First-principles data

compound & functional & remark & result \\
\hline
cubic ZrO$_2$(110)/GdTaO$_4$(001) stack & r2SCAN+rVV10 with HSE06 band edges & 4f levels left out & band offset VBM(ZrO$_2$) − VBM(GdTaO$_4$) 0.775 eV; band offset CBM(ZrO$_2$) − CBM(GdTaO$_4$) 0.168 eV \\
Sr$_3$SiO$_5$(110)/MgPdF$_6$(01-12) stack & r2SCAN+rVV10 with HSE06 band edges & - & band offset VBM(Sr$_3$SiO$_5$) − VBM(MgPdF$_6$) 2.90 eV; band offset CBM(Sr$_3$SiO$_5$) − CBM(MgPdF$_6$) 4.27 eV \\
SnO(001)/SrSnO$_3$(010) stack & r2SCAN+rVV10 with HSE06 band edges & - & band offset VBM(SnO) − VBM(SrSnO$_3$) 3.07 eV; band offset CBM(SnO) − CBM(SrSnO$_3$) -0.26 eV \\
I4/mmm SnF4(001) on Pnma PbBi2S4(001) & r2SCAN+rVV10 with HSE06 band edges & - & band offset VBM(SnF$_4$) − VBM(PbBi$_2$S$_4$) -5.18 eV \\
Fm-3m CaF2(111) on I41/amd TbPO4(110), fit 2 & r2SCAN+rVV10 with HSE06 band edges & 4f levels left out & band offset VBM(CaF$_2$) − VBM(TbPO$_4$) -2.29 eV; band offset CBM(CaF$_2$) − CBM(TbPO$_4$) -0.707 eV \\
K$_2$O(111)/Ca$_4$P$_2$O(101) stack & r2SCAN+rVV10 with HSE06 band edges & - & band offset VBM(K$_2$O) − VBM(Ca$_4$P$_2$O) -1.42 eV; band offset CBM(K$_2$O) − CBM(Ca$_4$P$_2$O) -0.245 eV \\
Fm-3m SrS(100) on R-3m Tl2O(0001) & r2SCAN+rVV10 with HSE06 band edges & - & band offset VBM(SrS) − VBM(Tl$_2$O) -0.21 eV; band offset CBM(SrS) − CBM(Tl$_2$O) 2.24 eV \\
MgSe(100)/WSe$_2$(0001) stack & r2SCAN+rVV10 with HSE06 band edges & - & band offset VBM(MgSe) − VBM(WSe$_2$) -0.40 eV; band offset CBM(MgSe) − CBM(WSe$_2$) 0.73 eV \\
Pm-3m ScF₃ (110)/R-3 BaSnF₆ (01-12) heterostructure & r2SCAN+rVV10 with HSE06 band edges & - & band offset VBM(ScF$_3$) − VBM(BaSnF$_6$) -0.284 eV; band offset CBM(ScF$_3$) − CBM(BaSnF$_6$) 0.757 eV \\
TlAsS$_2$(001)/rhombohedral MoS$_2$(0001) stack & r2SCAN+rVV10 with HSE06 band edges & - & band offset VBM(TlAsS$_2$) − VBM(MoS$_2$) 0.23 eV; band offset CBM(TlAsS$_2$) − CBM(MoS$_2$) 0.97 eV \\
KInTe$_2$(100)/Ge$_2$Sb$_2$Te$_5$(0001) stack & r2SCAN+rVV10 with HSE06 band edges & - & band offset VBM(KInTe$_2$) − VBM(Ge$_2$Sb$_2$Te$_5$) -1.03 eV; band offset CBM(KInTe$_2$) − CBM(Ge$_2$Sb$_2$Te$_5$) 0.25 eV \\
cubic ZrO$_2$(111)/Mg$_2$Sn(111) stack & r2SCAN+rVV10 with HSE06 band edges & - & band offset VBM(ZrO$_2$) − VBM(Mg$_2$Sn) -4.77 eV; band offset CBM(ZrO$_2$) − CBM(Mg$_2$Sn) 0.18 eV \\